DFT results

Within r2SCAN meta-GGA, orthorhombic potassium zinc phosphate in Pna21 is found to have a cell volume (Z = 4) of 406.0 Å³. cubic Rh4Sc4Te3S in P-43m was studied in GGA-PBEsol, where its conventional cell volume equals 232.1 Å³, its number of formula units Z equals 1 and its volume per atom equals 19.34 Å³. Within GGA-PBEsol, monoclinic InCuCd2Se4 in Cm is found to have a cell volume V of 416.3 Å³ and a number of atoms in the cell of 16. Within r2SCAN meta-GGA, orthorhombic RuZr3Ba24O31S in Pmm2 is found to have a volume of the unit cell of 1256 Å³ and a number of formula units Z of 1. BeWO4 in I-4 was studied in rev-vdW-DF2, where its cell volume equals 233.3 Å³, its number of formula units Z equals 2 and its volume per atom equals 19.44 Å³. Within GGA-PBEsol, hexagonal Al2W4Ti5B4C5 in P63/mmc is found to have a volume of the conventional unit cell (40 atoms) of 428.0 Å³ and a volume per atom of 10.70 Å³. Within PET-MAD-S 1.6 (machine-learned potential), rhombohedral Al3RhMg2 in R-3m is found to have a conventional cell volume (hexagonal axes) of 300.3 Å³, a number of formula units Z of 3 and a volume per atom of 16.69 Å³. Within GGA-PBEsol, hexagonal palladium silicide in P-62m is found to have a unit cell volume of 124.8 Å³ and a number of formula units Z of 3.